Simulation summary

| formula | space group | theory | result |
|---|---|---|---|
| InGaN2 | P-4m2 | PBE | cell volume V 55.25 Å³; number of formula units Z 1 |
| Na2Li2AgCl3Br2 | Imm2, orthorhombic | PET-MAD-S 1.6 (machine-learned potential) | cell volume V (20 atoms) 431.5 Å³ |
| Mg5ZnO6 | R32, rhombohedral | rigid-ion Morse (force field) | cell volume V (hexagonal axes) 403.4 Å³; number of atoms in the cell 36 |
| Ni | Fm-3m | optB86b-vdW | cell volume V (4 atoms) 42.39 Å³ |